Computed values

At the GGA-PBEsol level, Y2HfIr3 (P4/mmm) shows a cell volume of 111.7 Å³ and a number of formula units Z of 1.

According to HSE06, SrZn2As2 (P-3m1) has a cell volume of 113.2 Å³ and a number of atoms in the cell of 5.

According to PET-MAD-S 1.6 (machine-learned potential), ZrTiNbN3 (P3m1) has a cell volume (6 atoms) of 64.94 Å³.

According to rev-vdW-DF2, W2MoReSe8 (Pm) has a cell volume (12 atoms) of 257.9 Å³.

According to GGA-PBEsol, ZrWMo2N4 (P-3m1) has a cell volume of 82.70 Å³ and a number of atoms in the cell of 8.

At the GGA-PBEsol level, Mo12Fe12C5 (F-43m) shows a cell volume of 1315 Å³ and a number of atoms in the cell of 116.

According to r²SCAN, La2IrAs2 (P6_3/mmc) has a cell volume of 251.7 Å³, a number of atoms in the cell of 10 and a volume per atom of 25.17 Å³.

According to r²SCAN, RbGeS2 (Pnma) has a cell volume of 933.1 Å³, a number of atoms in the cell of 32 and a volume per atom of 29.16 Å³.

At the PW91 level, beta-tridymite SiO2 (P6_3/mmc) shows a cell volume of 211.9 Å³ and a number of formula units Z of 4.

At the GGA-PBEsol level, ordered RuMoSi1.5Ge0.5 (P4mm) shows a cell volume (8 atoms) of 106.6 Å³.

According to r²SCAN, NaLaTi2O6 (P21/m) has a cell volume of 244.6 Å³ and a number of formula units Z of 2.

At the LDA level, L12 ScPd3 shows a cell volume (4 atoms) of 59.41 Å³.

At the GGA-PBEsol level, CsH2PO3Te (Cm) shows a cell volume (Z = 2) of 302.6 Å³.

At the r2SCAN+D3(BJ) level, H3OI (R3m) shows a cell volume (hexagonal axes) of 245.9 Å³, a number of atoms in the cell of 15 and a volume per atom of 16.40 Å³.

According to GGA-PBEsol, Cu2As2O7 (C2/m) (remark: not the ground state) has a cell volume (22 atoms) of 273.3 Å³ and a volume per atom of 12.42 Å³.

According to r²SCAN, Th8Zn5Ga3Si10 (P3m1) has a cell volume (Z = 1) of 544.2 Å³.